Q: What does r2SCAN+rVV10 give for non-crystalline Sb34Ge6Se60 (remark: a learned potential made the glass; this method failed its lab check; its conductivities tend to be low)?
A: The Allen-Feldman thermal conductivity (100 K) is 0.147 W/(m K), the Allen-Feldman thermal conductivity (150 K) is 0.157 W/(m K), the Allen-Feldman thermal conductivity (200 K) is 0.161 W/(m K), the Allen-Feldman thermal conductivity (250 K) is 0.163 W/(m K), the Allen-Feldman thermal conductivity (400 K) is 0.165 W/(m K) and the Allen-Feldman thermal conductivity (500 K) is 0.166 W/(m K).

Task: estimate the r2SCAN+U result for KTl2Co2F7 (space group C2, #5).
Answer: mean spins with what they induce (Co) 3 μB

Q: What does r²SCAN give for Zr2CoPdZn (space group P2_1/m, #11)?
A: The volume is 16.9 Å³ per atom.

Task: estimate the r2SCAN+rVV10 result for a film of PtO2 (100) on AlAs (110).
Answer: work of separation 2.89 J/m², shortest distance across 1.76 Å and interface dipole 2.30 eV

Task: estimate the r2SCAN+rVV10 result for CdGe6Te7 (space group R3, #146).
Answer: bulk modulus 36 GPa

Task: estimate the r2SCAN+rVV10 result for C8H10BaN2O7 (space group C2/c, #15).
Answer: formation energy -0.82 eV per atom

Task: estimate the rVV10 result for PbSnS2 (space group P6_3mc, #186) (remark: doubtful: it relaxed to a cell whose proportions differ from the given one's by over 8%).
Answer: volume 31.0 Å³ per atom

Q: What does r2SCAN+SOC give for conduction-band electrons in Mg4P6N12Se (space group I-43m, #217)?
A: The Seebeck coefficient at 900 K (doping 1e+18 per cm³) is -542 μV/K, the Seebeck coefficient at 900 K (doping 1e+19 per cm³) is -345 μV/K and the Seebeck coefficient at 900 K (doping 1e+20 per cm³) is -164 μV/K.